At the HSE06 level, orthorhombic La2PdCu (Amm2) shows a cell volume V of 207.7 Å³ and a number of atoms in the cell of 8. At the MACE-MPA-0 (machine-learned potential) level, hexagonal Zr2NiSbP (P63/mmc) shows a unit cell volume of 184.1 Å³, a number of atoms in the cell of 10 and a volume per atom of 18.41 Å³. At the PET-OMAD-S (machine-learned potential) level, tetragonal PtPdSi (P4/nmm) shows a volume of the unit cell of 88.24 Å³ and a number of atoms in the cell of 6. According to r²SCAN+U, monoclinic NaNiCo3O8 (C2/m) has a unit cell volume (Z = 2) of 304.2 Å³ and a volume per atom of 11.70 Å³. According to r2SCAN, hexagonal Nb2VN3 (P63/mmc) has a unit-cell volume (12 atoms) of 122.9 Å³. According to PBE, HZO (Pc) has a cell volume V (12 atoms) of 142.2 Å³. According to PBE, MgCdZn2O4 (Pm) has a unit-cell volume (8 atoms) of 107.3 Å³ and a volume per atom of 13.41 Å³. According to rVV10, monoclinic V2Te3 (C2/m) has a volume of the conventional unit cell of 494.8 Å³ and a number of formula units Z of 4. According to r2SCAN, LaB2N3 (Cm) has a unit cell volume of 433.8 Å³ and a number of formula units Z of 6. According to PBE, rock-salt NaBr (Fm-3m) has a cell volume (Z = 4) of 220.9 Å³ and a volume per atom of 27.61 Å³. At the r2SCAN level, hexagonal HfNbMn3Ga (P63mc) shows a volume of the unit cell of 185.5 Å³ and a number of formula units Z of 2. At the r2SCAN level, orthorhombic HfMoO4 (Cmmm) shows a unit cell volume of 144.4 Å³ and a number of atoms in the cell of 12. According to r²SCAN+rVV10, tetragonal RuPd2NiGe2 (P-4m2) has a volume of the conventional unit cell (6 atoms) of 85.38 Å³. At the rev-vdW-DF2 level, trigonal Pb2As2S3Po2 (P-3m1) shows a conventional cell volume of 240.7 Å³ and a number of formula units Z of 1. According to PBEsol, monoclinic Ba4ClF7 (Pm) has a cell volume V (12 atoms) of 242.3 Å³. According to r²SCAN+rVV10, InGa2Se3 (Cmcm) has a volume of the unit cell of 1258 Å³ and a number of formula units Z of 8.